First-principles data

formula	symmetry	theory	remark	magnetic moment [μB per formula unit]
Ta2ReS4Se2	P3m1	HSE06+D3(BJ)	another spin order may be lower	1.99
Pb3Mg2GeV2O12	I4_1/acd	r2SCAN+U	-	0.00
V2CoBeB6	Amm2	r2SCAN	-	0.00
Rb2Mn3Se4	Ibam	PBE	-	0.00
Mg2Cu3Al	R-3m	r2SCAN	-	0.00
Gd2CrO6	I-42m	HSE06	other calculations of this phase find no net moment	14.00
CaAuIn	Pnma	PBE	-	0.00
Sc4C2Bi	R-3m	r2SCAN	-	0.00
CuCo3Al2	P4/mmm	optB86b-vdW	another spin order may be lower	0.81
Ba2PtBi2	Imm2	PBE	-	0.00
CaCO3	P1	r2SCAN	-	0.00
KCrBr3	Cc	r2SCAN+U+rVV10	-	0.00
L10 NiFe	P4/mmm	vdW-DF2	-	3.27
Fe3CoNi8	P2/m	r2SCAN	another spin order may be lower	16.75
Zr2Co12P7	P-6	r2SCAN	-	7.36
TaMo2O6	P4_2nm	r2SCAN+U	-	0.00